Computed values

Cl5 Fe1 I1 (C2/c, monoclinic); r2SCAN+U+rVV10; electron density of states mass 1.8 m_e; effective density of conduction states at 300 K 6e+19 per cm³; distance to the next conduction band of its spin 0.27 eV; distance to the conduction bottom of the other spin 0.62 eV; hole mass 2.1 m_e; hole density of states mass 1.3 m_e
Fe1 N2 W1 (P6₃/mmc, hexagonal); DFT (r2SCAN); formation energy -0.4 eV/atom
Ga1 Pt2 Sb1 Zr2 (I-42d, tetragonal), Sn replacing Sb (SnSb), under the most favorable growth conditions for the defect; r2SCAN with HSE06 band edges; formation energy with Fermi level at valence band top (charge 0) 0.69 eV; formation energy with Fermi level at valence band top (charge -1) 0.73 eV
C₉H₈N₂O₆ (P-1, triclinic); r2SCAN+rVV10; electron density of states mass 3.9 m_e; effective density of conduction states at 300 K 1.9e+20 per cm³; distance to the next conduction band 0.11 eV; hole mass 7.8 m_e; hole density of states mass 6.5 m_e; effective density of valence states at 300 K 4.2e+20 per cm³
Ag1 Mn1 O8 P2 (C2/m, monoclinic); r2SCAN+U; gap slope with pressure 14.0 meV/GPa; theoretical gap slope with log volume -1.01 eV; log moment slope with log volume 0.06; hydrostatic bulk modulus 71.7 GPa
Ag4 Rh1 Sc5 (P4/mmm, tetragonal); DFT (r2SCAN); volume 19 Å³/atom
Cu1 Pt2 W1 (Cmmm, orthorhombic); DFT (r2SCAN); density of states within about 0.4 eV of the Fermi level 0.475 states/eV per atom
AgAlSiSe4 (I-4), +1% uniaxial strain along [001]; hybrid DFT (HSE06); theoretical smallest direct gap 3.234 eV
F4 Li1 Mo1 (P2₁/c, monoclinic); r2SCAN+U; volume 12 Å³/atom
RaAuAmSe3 (Cmcm); r2SCAN+rVV10; field gradient Vzz (Ra) 3.37 ×10²¹ V/m²
HgSnS (P3m1), holes; HSE06 + SOC; Seebeck coefficient at 900 K (doping 1e+18 per cm³) -5 μV/K; Seebeck coefficient at 900 K (doping 1e+19 per cm³) 344 μV/K; Seebeck coefficient at 900 K (doping 1e+20 per cm³) 245 μV/K; Seebeck coefficient at 900 K (doping 1e+21 per cm³) 88 μV/K
Ta5NbRu4 (C2/m); DFT (r2SCAN); resistivity times mean free path along worst axis 22.2 ×10⁻¹⁶ Ω m²
Am2 Ra1 S5 Zn1 (I4/mcm, tetragonal); DFT (r2SCAN); volume 23 Å³/atom
In3 S2 Se2 (R-3m, rhombohedral); r2SCAN+rVV10; density 5.67 g/cm³; energy above competing phases 44 meV/atom; cohesive energy 3.46 eV/atom; states at Fermi level 0.14 per eV per atom
BSe (boron monoselenide) (Cmc2₁, orthorhombic); r2SCAN+D4; barrier to sliding 0.78 meV/Å²; barrier to sliding, at the harder gap if there are two 0.78 meV/Å²
Ca3 K2 O10 Si3 (C2/c, monoclinic); DFT (r2SCAN); bulk over shear modulus 1.63; longitudinal sound speed 6.96 km/s; transverse sound speed 4.05 km/s; mean sound speed 4.49 km/s; Debye temperature 566 K; minimum lattice thermal conductivity 1.5 W/(m K)
BaHfAs2 (R-3m); OFR2; density of states within about 0.2 eV of the Fermi level 0.154 states/eV per atom; mean Fermi velocity 5.347 10⁵ m/s
Cu5 Ta1 (P-62m, hexagonal); DFT-PBEsol; phonon-limited resistivity at 300 K 13 μΩ cm
non-crystalline Se-S-In (36 at.% S and 8 at.% In, balance Se); r2SCAN+rVV10 (remark: a learned potential made the glass; this method failed its lab check; its conductivities tend to be low); Allen-Feldman thermal conductivity (100 K) 0.121 W/(m K); Allen-Feldman thermal conductivity (150 K) 0.126 W/(m K); Allen-Feldman thermal conductivity (200 K) 0.128 W/(m K); Allen-Feldman thermal conductivity (250 K) 0.129 W/(m K); Allen-Feldman thermal conductivity (400 K) 0.130 W/(m K); Allen-Feldman thermal conductivity (500 K) 0.130 W/(m K)
ordered AlP₀.₅As₀.₅ (P-4m2, tetragonal); PBEsol+D3(BJ); theoretical band gap 1.1 eV
Se4 Ta1 Ti1 (P2/m, monoclinic); r2SCAN+rVV10; reflectance (450 nm) 21 %; reflectance (550 nm) 29 %; reflectance (633 nm) 45 %; reflectance (650 nm) 46 %
La1 Si4 Y2 (Immm, orthorhombic); DFT (r2SCAN); electrons per atom (filled shells, La 5d) 2.3; band centre from the Fermi level (filled shells, La 5d) -2.62 eV; electrons per atom (filled shells, La 4f) 0.2; band centre from the Fermi level (filled shells, La 4f) -1.68 eV; electrons per atom (filled shells, Y 4d) 2.2; band centre from the Fermi level (filled shells, Y 4d) -2.12 eV
As1 Cd1 Ge1 P1 (I2₁2₁2₁, orthorhombic), (0 0 1) surface plane, outermost layer a half-occupied layer of As, subsurface CdGe, from the bulk band edges; hybrid DFT (HSE06); surface electron affinity 4.4 eV
Mn1 Ru1 V1 Zn1 (F-43m, cubic); DFT (r2SCAN); density 8.47 g/cm³